## RhFeCa2O6 (P21/c, monoclinic), double counting: fixed, bands: pbesol, kelvin: 600
PBEsol+DMFT at 600 K with a fixed double counting, paramagnetic results
paramagnetic DMFT band gap: 0.0 eV
largest long-lived local moment along one axis in paramagnetic DMFT: 3.19 μ_B
largest unscreened (instantaneous) local moment along one axis within DMFT: 3.42 μ_B

## PuB12 (Fm-3m, cubic)
r²SCAN results
energy above hull (E_hull): 0.0 meV atom⁻¹
cohesive energy of the solid: 6.24 eV atom⁻¹
ρ: 5.94 g/cm³
DFT+SOC formation energy: -0.280 eV atom⁻¹
measured: density 5.842 g/cm³ (fcc)

## B2 AlNi, under uniaxial strain of +2% in the [110] direction, other dimensions fixed
r²SCAN results
min. optical phonon freq. at Γ (imag. as negative): 284.2 1/cm

## Sr2CaSe3 (Immm), at 300 K
r²SCAN+rVV10 results
phonon thermal conductivity in the a direction inside one 100 nm grain: 6.1 W/m·K
κ_L along b in a single 100 nm grain: 6.3 W/m·K
c-axis κ_ph within one 100 nm crystallite: 5.1 W/m·K

## PdNi4CeH7 (F-43m, cubic)
r²SCAN results
real relative permittivity (n² − k²) at 633 nm: -4.3
imaginary part of the relative permittivity at 633 nm: 16

## PuNpRb2Br8 (P-1, triclinic)
r²SCAN+rVV10 results
c-axis electron effective mass: 32 mₑ

## AuBaAs2 (Cmcm, orthorhombic)
r²SCAN+rVV10 results
modulus of elasticity in shear: 27.3 GPa
Young's modulus (Y): 72.3 GPa
Poisson ratio (ν): 0.32
ρ: 8.13 g/cm³
inverse volume compressibility: 68.1 GPa
universal anisotropic index: 0.19

## TaBSe (R-3m)
r²SCAN+rVV10 results
bare conduction-electron plasma energy E_p: 2.93 eV
smallest eigenvalue of the unscreened plasma frequency tensor: 0.59 eV
energy of the lowest plasmon mode: 22.88 eV
solar absorptivity of the opaque material: 55 %
luminous transmittance T_lum for a 10 nm thin film: 38 %
spectral width of the indefinite-permittivity range: 0.06 eV

## Al7GaO12 (R-3, rhombohedral)
r²SCAN results
elastic compliance sum S11 + S12 at 0 K: 1.73 1/TPa
compliance coefficient S13 (0 K): -0.43 1/TPa
compliance coefficient S33 (0 K): 2.32 1/TPa

## Sr4RhAg2 (C2/m), (110) surface, 4.4 Å film
HSE12 results
computed E_g: 0.00 eV

## WNbB2 (Amm2, orthorhombic)
r²SCAN results
remark: doubtful
mean Fermi speed: 6.165 10⁵ m/s

## CsRb2Cu3As2 (R-3m)
r²SCAN+rVV10 shifted to the HSE06 gap results
computed blueshift of the absorption onset from the bandgap: 0.05 eV
absorption threshold for vertical transitions at α = 10 μm⁻¹: 2.44 eV
α_dir(589 nm): 1.7 per μm
theoretical maximum power conversion efficiency of a 0.5 μm thick solar cell from direct absorption: 21.1 %

## Gd2Co7-type Ni7La2, (01-12) surface, top layer LaNi2, then 2 Ni
r²SCAN results
electron work function: 3.25 eV

## K3HoP2O8 (P21/m, monoclinic)
r²SCAN results
DOS effective mass m_d* of the conduction band: 0.57 mₑ
effective conduction band density of states (300 K): 1.1e+19 cm^-3
ΔE to next CB: 0.48 eV
hole effective mass: 9.9 mₑ
hole DOS effective mass: 17 mₑ
effective DOS N_v (T = 300 K): 1.8e+21 cm^-3

## C14H7N4O12Rb (P-1)
r²SCAN+rVV10 results
Rb 4p orbital occupancy per atom: 6.0
VBM-referenced center of mass of the occupied Rb 4p partial DOS: -8.31 eV
C 2p orbital occupancy per atom: 2.5
VBM-referenced center of mass of the occupied C 2p partial DOS: -4.81 eV
O 2p orbital occupancy per atom: 4.5
VBM-referenced center of mass of the occupied O 2p partial DOS: -3.21 eV

## Ga8Te5Se3 (Pm, monoclinic), 47% unlike-species pairs, Pm ordering
HSE06+D3 results
remark: doubtful: the cell may not be fully relaxed
computed lowest direct band-gap energy E_dir: 1.192 eV